{"compound": "CuFeAlO4", "space_group": "P21", "method": "r2SCAN+U", "phonon entropy Sph(50 K) [J/(mol K)]": 4.2, "phonon entropy Sph(100 K) [J/(mol K)]": 21.0, "phonon entropy Sph(200 K) [J/(mol K)]": 68.6, "phonon entropy Sph(298 K) [J/(mol K)]": 114.1, "phonon entropy Sph(600 K) [J/(mol K)]": 216.3, "phonon entropy Sph(1000 K) [J/(mol K)]": 301.0}
{"compound": "AgCuSe3", "space_group": "#5", "method": "PBEsol+DMFT", "γel [mJ/(mol K²)]": 5.845}
{"compound": "Y4As3Sb", "space_group": "#65", "method": "DFT (PBEsol)", "lowest optical phonon frequency at Γ (imaginary shown as negative) [cm^-1]": 84.23, "mean coefficient of linear thermal expansion at room temperature [10⁻⁶/K]": 10.55, "Grüneisen parameter at room temperature": 1.539, "molar heat capacity at constant pressure and 300 K [J/(mol K)]": 194.48, "entropy at 298.15 K [J/(mol K)]": 281.92}
{"compound": "Ga3ZnY4", "space_group": "#25", "method": "r2SCAN meta-GGA", "E_above_hull [meV per atom]": 22, "cohesion energy [eV/atom]": 3.96, "Fermi-level density of states [per eV per atom]": 0.67, "γ_bare [mJ/(mol K²)]": 12.64, "theoretical density [g/cm³]": 5.48}
{"compound": "ZnAgCa", "space_group": "#12", "method": "r2SCAN meta-GGA", "E_above_hull [meV per atom]": 3, "cohesion energy [eV/atom]": 2.44, "Fermi-level density of states [per eV per atom]": 0.54, "γ_bare [mJ/(mol K²)]": 3.84, "theoretical density [g/cm³]": 5.41}
{"compound": "Ag2RhMg3", "space_group": "#123", "method": "r2SCAN meta-GGA", "lowest optical phonon frequency at Γ (imaginary shown as negative) [cm^-1]": 79.04, "mean coefficient of linear thermal expansion at room temperature [10⁻⁶/K]": 16.91, "Grüneisen parameter at room temperature": 1.813, "molar heat capacity at constant pressure and 300 K [J/(mol K)]": 144.78, "entropy at 298.15 K [J/(mol K)]": 205.68}
{"compound": "half-Heusler TiPtSn", "space_group": "F-43m", "method": "r2SCAN meta-GGA", "phonon entropy Sph(50 K) [J/(mol K)]": 9.3, "phonon entropy Sph(100 K) [J/(mol K)]": 32.4, "phonon entropy Sph(200 K) [J/(mol K)]": 72.0, "phonon entropy Sph(298 K) [J/(mol K)]": 99.3, "phonon entropy Sph(600 K) [J/(mol K)]": 149.7, "phonon entropy Sph(1000 K) [J/(mol K)]": 187.5}
{"compound": "La5AuS4", "space_group": "C2/m", "method": "r2SCAN+rVV10", "E_above_hull [meV per atom]": 47, "cohesion energy [eV/atom]": 5.83, "Fermi-level density of states [per eV per atom]": 0.71, "γ_bare [mJ/(mol K²)]": 16.7, "theoretical density [g/cm³]": 6.46, "formation energy per atom including spin-orbit coupling [eV/atom]": -2.108}
{"compound": "non-crystalline In0.77Sn0.23O1.615", "method": "r2SCAN+rVV10", "remark": "a learned potential made the glass", "phonon entropy at room temperature [k_B per atom]": 2.63, "ZPE [meV per atom]": 62.1}
{"compound": "SiN2", "space_group": "Pa-3", "method": "harmonic phonons in HSE06 (as a correction to r2SCAN's)", "HSE06 ratio of the top to the bottom of the first phonon gap (1 if gapless)": 1.15, "HSE06 zero-point energy [meV per atom]": 127.6, "vibrational entropy at 298 K (HSE06) [J/(mol K)]": 16.8, "HSE06 harmonic constant-volume heat capacity CV at 298 K [J/(mol K)]": 33.9}
{"compound": "SnSc6Sb5", "space_group": "#12", "method": "r2SCAN+rVV10", "E_above_hull [meV per atom]": 47, "cohesion energy [eV/atom]": 4.58, "Fermi-level density of states [per eV per atom]": 0.22, "γ_bare [mJ/(mol K²)]": 6.1, "theoretical density [g/cm³]": 5.48, "formation energy per atom including spin-orbit coupling [eV/atom]": -1.022}
{"compound": "LaSn2S4", "space_group": "Cmcm", "method": "r2SCAN+rVV10", "E_above_hull [meV per atom]": 126, "cohesion energy [eV/atom]": 4.49, "Fermi-level density of states [per eV per atom]": 0.43, "γ_bare [mJ/(mol K²)]": 7.07, "theoretical density [g/cm³]": 4.93, "formation energy per atom including spin-orbit coupling [eV/atom]": -1.134}